γ-TaNO by MACE-MPA-0 (machine-learned potential) -> unit cell volume (Z = 8) 332.7 Å³
In2NP (space group No. 156) by PBEsol -> unit cell volume 80.53 Å³, number of formula units Z 1
Cs2KAs (space group No. 216) by r2SCAN -> unit cell volume (Z = 4) 634.6 Å³, volume per atom 39.66 Å³
NiPt (space group No. 12) by EAM (force field) -> unit cell volume (4 atoms) 50.62 Å³, volume per atom 12.66 Å³
Zr3Te4 (space group No. 166) by r2SCAN+rVV10 -> unit cell volume (hexagonal axes, 21 atoms) 587.2 Å³, volume per atom 27.96 Å³
Li2Ca2BrCl5 (space group No. 1) by PBEsol -> unit cell volume 233.6 Å³, number of formula units Z 1
Nb2VSi6 (space group No. 21) by r2SCAN -> unit cell volume (Z = 2) 250.7 Å³, volume per atom 13.93 Å³
NiFe (space group No. 221) by revPBE -> unit cell volume (Z = 1) 24.05 Å³